{"formula": "Al2InSc3N6", "sg": "P3m1, No. 156", "xc": "PBEsol", "volume of the conventional unit cell [Å³]": 125.4, "number of atoms in the cell": 12}
{"formula": "beta-GaSe", "xc": "LDA", "unit-cell volume [Å³]": 190.4, "number of formula units Z": 4}
{"formula": "CuLa2LiO2Se2", "sg": "P-4m2, No. 115", "xc": "PBEsol+D3(BJ)", "cell volume [Å³]": 138.1, "number of atoms in the cell": 8, "volume per atom [Å³]": 17.26}
{"formula": "Al7Ga9O24", "sg": "R3, No. 146", "xc": "r2SCAN", "cell volume V (hexagonal axes) [Å³]": 1094, "number of formula units Z": 3}
{"formula": "ordered CaTe0.6S0.2Se0.2", "sg": "Cm, No. 8", "xc": "HSE06", "unit cell volume [Å³]": 584.6, "number of atoms in the cell": 20}
{"formula": "H4NiPdS2O10", "sg": "P-1, No. 2", "xc": "MACE-MPA-0 (machine-learned potential)", "unit cell volume (Z = 1) [Å³]": 200.5}
{"formula": "Al2Cu2Pd2TiZr", "sg": "P-4m2, No. 115", "xc": "r2SCAN", "unit cell volume [Å³]": 120.2, "number of formula units Z": 1, "volume per atom [Å³]": 15.03}
{"formula": "PbSi3", "sg": "P-6m2", "xc": "HSE06", "cell volume V (8 atoms) [Å³]": 194.0}
{"formula": "C7H10NO5P", "sg": "P-1, No. 2", "xc": "PET-OMAD-S+D3(BJ) (machine-learned potential)", "cell volume (48 atoms) [Å³]": 421.2}
{"formula": "Rh3LuB2", "sg": "P6/mmm, No. 191", "xc": "r2SCAN", "conventional cell volume [Å³]": 77.18, "number of formula units Z": 1}
{"formula": "Cs2VAl2As4", "sg": "P42/mcm", "xc": "r²SCAN+rVV10", "unit cell volume (18 atoms) [Å³]": 507.1}
{"formula": "MnFe2Ni9", "sg": "P4/mmm", "xc": "LDA", "conventional cell volume [Å³]": 123.2, "number of atoms in the cell": 12, "volume per atom [Å³]": 10.27}
{"formula": "LiAgZnS2", "sg": "P3m1", "xc": "r2SCAN", "unit cell volume [Å³]": 87.75, "number of formula units Z": 1}
{"formula": "MgReSbBi", "sg": "I4/mmm, No. 139", "xc": "PBEsol", "cell volume (Z = 4) [Å³]": 355.2}
{"formula": "AlCoY2O6", "sg": "P2_1/c, No. 14", "xc": "PBE", "cell volume V (Z = 2) [Å³]": 209.2}
{"formula": "In3Zr", "sg": "Fmmm, No. 69", "xc": "r²SCAN+SOC", "volume of the conventional unit cell [Å³]": 357.7, "number of atoms in the cell": 16}
{"formula": "NiAs-type NiSb", "xc": "r2SCAN", "unit-cell volume [Å³]": 68.48, "number of formula units Z": 2}
{"formula": "Ni2NaF6", "sg": "P4_2nm, No. 102", "xc": "PBE+U", "unit-cell volume [Å³]": 217.1, "number of formula units Z": 2, "volume per atom [Å³]": 12.06}
{"formula": "Ta3Ir3Ge2Si", "sg": "P-62m", "xc": "PBEsol", "cell volume [Å³]": 135.9, "number of atoms in the cell": 9}
{"formula": "AuNiZr2", "sg": "Pmc2_1, No. 26", "xc": "r2SCAN", "unit-cell volume [Å³]": 148.4, "number of formula units Z": 2, "volume per atom [Å³]": 18.56}
{"formula": "CaEuCN2Br2", "sg": "Cm, No. 8", "xc": "r2SCAN", "cell volume V [Å³]": 297.6, "number of formula units Z": 2}
{"formula": "PtSi15O32", "sg": "C2", "xc": "r²SCAN0", "unit cell volume (96 atoms) [Å³]": 737.3}
{"formula": "BiSrRb", "sg": "P4/nmm, No. 129", "xc": "vdW-DF2", "cell volume V (6 atoms) [Å³]": 301.7}
{"formula": "Ga4As2N3Sb3", "sg": "Cm, No. 8", "xc": "PBEsol", "volume of the unit cell [Å³]": 451.4, "number of atoms in the cell": 24}